Computed values

HSE predicts that Si vacancy in CdSiP2 (I-42d) has a charge-state transition level (0/2+) referenced to the VBM of 0.67 eV and a charge-state transition level (0/2+) under the CBM of 1.34 eV.
r²SCAN gives Se-site Cl paired with a W monovacancy in 2H-Se2W (P63/mmc, hexagonal) (remark: at or just beyond a band edge in HSE06) a charge-state transition level (0/+) referenced to the VBM of -0.12 eV.
HSE gives an In monovacancy in BaIn2Se4 (Fddd, orthorhombic) (site multiplicity 32, Wyckoff letter h, frac. coords 0.09 0.3 0.25) (remark: further charges may be stable) a charge-state transition level (+/2+) referenced to the VBM of 0.25 eV, a charge-state transition level (+/2+) under the CBM of 2.42 eV, a charge-state transition level (−/+) referenced to the VBM of 1.38 eV, a charge-state transition level (−/+) under the CBM of 1.29 eV, a charge-state transition level (3−/−) referenced to the VBM of 1.92 eV and a charge-state transition level (3−/−) under the CBM of 0.75 eV.
HSE predicts that interstitial Mo in BaMo3O10 (P21/c) has a charge-state transition level (5+/6+) referenced to the VBM of 1.30 eV, a charge-state transition level (5+/6+) under the CBM of 2.46 eV, a charge-state transition level (2+/3+) referenced to the VBM of 2.66 eV and a charge-state transition level (2+/3+) under the CBM of 1.10 eV.
HSE gives Al-site Te in amorphous aluminum-magnesium-oxygen (28.6 at.% Al, 14.3 at.% Mg and 57.1 at.% O) (site-averaged) (remark: this method failed its lab check; a learned potential made the glass) a charge-state transition level (+/3+) referenced to the VBM of 1.14 eV and a charge-state transition level (+/3+) under the CBM of 4.04 eV.
DD-RSH-CAM predicts that Pb on Ga's site in zinc-blende GaAs (F-43m) has a charge-state transition level (0/+) referenced to the VBM of 1.43 eV and a donor ionization energy (0/+) of 0.10 eV. Experiment gives GaAs (F-43m) a defect level below the conduction band of 0.0058 eV (for Pb, donor) and a defect level below the conduction band of 0.00577 eV (for Pb, donor).
HSE gives interstitial Hg in Hg2ZnS3 (Cmc21) (remark: further charges may be stable) a charge-state transition level (+/2+) referenced to the VBM of 1.23 eV, a charge-state transition level (+/2+) under the CBM of 0.02 eV, a charge-state transition level (0/+) referenced to the VBM of 1.26 eV and a donor ionization energy (0/+) of 0.00 eV.
r2SCAN with HSE06 band edges gives Mo on V's site in Ba5V3O12F (P63/m) a charge-state transition level (0/+) referenced to the VBM of 4.32 eV, a donor ionization energy (0/+) of 1.37 eV and an acceptor ionization energy (−/0) of 5.33 eV.
PBE0 gives Hf-site Al paired with Zr-site Y in ordered Hf0.5Zr0.5O2 (Pc, monoclinic) (chemically ordered alloy) (remark: the host may rearrange around Al_Hf–Y_Zr(0)) a charge-state transition level (2−/0) referenced to the VBM of 1.87 eV.
HSE gives H in an interstitial position in CdCsO9P3 (Pnma, orthorhombic) a charge-state transition level (−/+) referenced to the VBM of 3.98 eV and a charge-state transition level (−/+) under the CBM of 2.44 eV.
HSE gives O-site N in orthorhombic Mo3O12Sc2 (on the 8d position, fractional coordinates 0.03, 0.32, 0.42) a charge-state transition level (2+/3+) referenced to the VBM of 0.90 eV, a charge-state transition level (2+/3+) under the CBM of 4.24 eV, an acceptor ionization energy (−/0) of 2.37 eV and a charge-state transition level (−/0) under the CBM of 2.77 eV.
r2SCAN with HSE06 band edges predicts that Ge-site Sb in Cu2GeS2Se2Zn (Pmn21, orthorhombic) has a charge-state transition level (0/+) referenced to the VBM of 0.61 eV, a donor ionization energy (0/+) of 0.84 eV, an acceptor ionization energy (−/0) of 1.08 eV and a charge-state transition level (−/0) under the CBM of 0.37 eV.
r2SCAN+rVV10 with HSE06 band edges predicts that Zn-site Al in ordered ZnTe0.5Se0.5 (R3m, rhombohedral) (Wyckoff position 3a (0, 0, 0)) has a charge-state transition level (0/+) referenced to the VBM of 1.53 eV and a donor ionization energy (0/+) of 0.02 eV.
HSE gives Y-site Mg in O12Y4Zr3 (P-1, triclinic) (lattice site 2i, frac. coords [0.3, 0.13, 0.61]) a charge-state transition level (+/2+) referenced to the VBM of 0.71 eV, a charge-state transition level (+/2+) under the CBM of 5.12 eV, a charge-state transition level (−/+) referenced to the VBM of 1.06 eV and a charge-state transition level (−/+) under the CBM of 4.77 eV.
HSE gives As-site Se in AlAs (remark: further charges may be stable) a charge-state transition level (0/+) referenced to the VBM of 2.05 eV and a donor ionization energy (0/+) of 0.04 eV.
r²SCAN predicts that a vacancy of Ge next to interstitial H in α-quartz GeO2 (P3121) (remark: v_Ge–H_i can rearrange into a lower defect) has an acceptor ionization energy (−/0) of 2.09 eV.
HSE predicts that Ga-site Si in chalcopyrite AgGaSe2 (I-42d, tetragonal) (remark: further charges may be stable) has a charge-state transition level (0/+) referenced to the VBM of 1.39 eV and a donor ionization energy (0/+) of 0.01 eV.
r2SCAN with HSE06 band edges gives an O self-interstitial in As2BaO6 (C2/c, monoclinic) a charge-state transition level (+/2+) referenced to the VBM of 0.56 eV, a charge-state transition level (+/2+) under the CBM of 4.44 eV, a charge-state transition level (0/+) referenced to the VBM of 1.54 eV, a donor ionization energy (0/+) of 3.46 eV, an acceptor ionization energy (−/0) of 2.36 eV and a charge-state transition level (−/0) under the CBM of 2.64 eV.
r²SCAN predicts that Ga-site Sc paired with a Ga monovacancy in GaN (remark: Sc_Ga–v_Ga can rearrange into a lower defect) has a charge-state transition level (0/+) referenced to the VBM of -0.07 eV, an acceptor ionization energy (−/0) of 0.85 eV, a charge-state transition level (2−/−) referenced to the VBM of 1.33 eV and a charge-state transition level (3−/2−) referenced to the VBM of 1.69 eV.
HSE predicts that an Al monovacancy in alpha-Al2O3 (remark: v_Al(+3) can rearrange into a lower defect; the host may rearrange around v_Al(+3); v_Al(+2) can rearrange into a lower defect; the host may rearrange around v_Al(+2); v_Al can rearrange into a lower defect) has a charge-state transition level (2+/3+) referenced to the VBM of 0.02 eV and a charge-state transition level (2+/3+) under the CBM of 8.09 eV.
HSE predicts that an Y monovacancy in O4Y2Zn (C2/m, monoclinic) (lattice site 4i, frac. coords [0.11, 0, 0.45]) has an acceptor ionization energy (−/0) of 1.21 eV, a charge-state transition level (−/0) under the CBM of 3.42 eV, a charge-state transition level (3−/−) referenced to the VBM of 1.83 eV and a charge-state transition level (3−/−) under the CBM of 2.80 eV.
HSE gives a S antisite on the Al site in Al5As3S3 (Pmm2, orthorhombic) (Wyckoff position 1a (0, 0, 0)) a charge-state transition level (+/2+) referenced to the VBM of 0.07 eV, a charge-state transition level (+/2+) under the CBM of 2.24 eV, a charge-state transition level (0/+) referenced to the VBM of 0.68 eV, a donor ionization energy (0/+) of 1.62 eV, an acceptor ionization energy (−/0) of 1.25 eV and a charge-state transition level (−/0) under the CBM of 1.05 eV.
HSE predicts that Be at a substitutional site paired with Si at a substitutional site in cubic diamond (C) has an acceptor ionization energy (−/0) of 3.78 eV, a charge-state transition level (−/0) under the CBM of 1.52 eV, a charge-state transition level (2−/−) referenced to the VBM of 4.41 eV and a charge-state transition level (2−/−) under the CBM of 0.89 eV.
HSE predicts that B-site Mg paired with a B monovacancy in hexagonal BN (remark: Mg_B–v_B(-3) may not be converged; Mg_B–v_B(-4) may not be converged; Mg_B–v_B can rearrange into a lower defect) has a charge-state transition level (4−/3−) referenced to the VBM of 5.30 eV and a charge-state transition level (4−/3−) under the CBM of 0.25 eV.
r2SCAN+rVV10 with HSE06 band edges predicts that As-site C in ordered In0.25Ga0.75As (P-43m, cubic) has an acceptor ionization energy (−/0) of 0.03 eV and a charge-state transition level (−/0) under the CBM of 0.97 eV.
HSE predicts that an As self-interstitial in As3Ga2In (Cc, monoclinic) has a charge-state transition level (0/+) referenced to the VBM of 0.80 eV and a donor ionization energy (0/+) of 0.21 eV.
HSE predicts that Sr-site Li in H2O2Sr (Pnma, orthorhombic) (remark: further charges may be stable) has an acceptor ionization energy (−/0) of 0.89 eV and a charge-state transition level (−/0) under the CBM of 5.03 eV.
DD-RSH-CAM gives a Ta self-interstitial in O4ScTa (Pnc2, orthorhombic) a charge-state transition level (4+/5+) referenced to the VBM of 4.06 eV, a charge-state transition level (4+/5+) under the CBM of 2.29 eV, a charge-state transition level (3+/4+) referenced to the VBM of 4.21 eV, a charge-state transition level (3+/4+) under the CBM of 2.15 eV, a charge-state transition level (2+/3+) referenced to the VBM of 4.70 eV and a charge-state transition level (2+/3+) under the CBM of 1.65 eV.
r2SCAN with HSE06 band edges gives O-site N in ordoñezite (O6Sb2Zn) (crystallographic site 4f, (x, y, z) = (0.31, 0.31, 0)) an acceptor ionization energy (−/0) of 2.47 eV and a charge-state transition level (−/0) under the CBM of 0.30 eV.
HSE gives a Te antisite on the Ga site in AgGaTe2 (I-42d, tetragonal) a charge-state transition level (0/+) referenced to the VBM of 0.55 eV, a donor ionization energy (0/+) of 0.73 eV, an acceptor ionization energy (−/0) of 0.65 eV and a charge-state transition level (−/0) under the CBM of 0.63 eV.
HSE predicts that a Zn monovacancy in ordered Mg0.5Zn0.5Se (P-4m2, tetragonal) has a charge-state transition level (2−/−) referenced to the VBM of 1.06 eV and a charge-state transition level (2−/−) under the CBM of 1.88 eV.
r2SCAN with HSE06 band edges predicts that Li vacancy in LiGaSi2O6 (C2/c) (remark: further charges may be stable; The perfect crystal gains by a distortion that a defect or a carrier set off in another calculation, so it is probably unstable at 0 K, and these numbers are for the undistorted form) has an acceptor ionization energy (−/0) of 1.73 eV and a charge-state transition level (−/0) under the CBM of 4.78 eV.